the perovskite GdScO3(001)/cubic KBr(110) interface was studied in r²SCAN+rVV10 with HSE06 band edges (remark: 4f levels left out), where its band offset VBM(GdScO3) − VBM(KBr) equals 0.925 eV and its band offset CBM(GdScO3) − CBM(KBr) equals 1.69 eV. the CaFe2O4-type SrY2O4(100)/trigonal Pd3P2S8(0001) interface was studied in r²SCAN+rVV10 with HSE06 band edges, where its band offset VBM(SrY2O4) − VBM(Pd3P2S8) equals 1.21 eV and its band offset CBM(SrY2O4) − CBM(Pd3P2S8) equals 3.99 eV.